Simulation summary

Fe3VO6 (R3) / PBEsol (remark: not the ground state) / net magnetic moment: 12.97 μB per formula unit
Co2PaO4 (Imma) / r2SCAN+U / magnetic moment: 5.00 μB per formula unit
Fe3Ge (Pm-3n) / PBEsol+SOC / total spin moment: 7.1 μB per formula unit
Co3Ni5Al4 (P3m1) / PBEsol (remark: doubtful; another spin order may be lower) / net moment per formula unit: 3.08 μB
ZrMoS4 (P2/m) / r2SCAN+rVV10 (remark: another spin order may be lower) / net magnetic moment: 1.69 μB/formula unit
NiPt2Rh3 (P3m1) / OFR2 (remark: not the ground state) / net magnetic moment: 2.35 μB per formula unit
SnSiF (R-3m) / r2SCAN+rVV10 / total spin moment: 0.00 μB/formula unit
Ru2MnTa (P4/mmm) / optB86b-vdW (remark: other calculations of this phase find no net moment) / net magnetic moment: 3.87 μB/formula unit
LiAg2AsO4 (P-42c) / r2SCAN / net moment: 0.00 μB/formula unit
VTi3O8 (Cm) / PBE (remark: another spin order may be lower) / net moment: 0.99 μB/formula unit
Al4GeO8 (C2/m) / r2SCAN / total magnetic moment per formula unit: 0.00 μB
Ru5Ir2Si2Ge2 (P3m1) / mBEEF (remark: another spin order may be lower) / net magnetic moment: 1.66 μB per formula unit
NiLiF4 (Cmmm) / r2SCAN / total magnetic moment: 0.00 μB/formula unit
GaLa3Se6 (Cmc2_1) / HSE06 / magnetic moment: 0.00 μB per formula unit
AlLaCaGeO6 (Pc) / r2SCAN / net magnetic moment per f.u.: 0.00 μB
Ti2PdO6 (P4_2/mnm) / r2SCAN / total spin moment per formula unit: 0.00 μB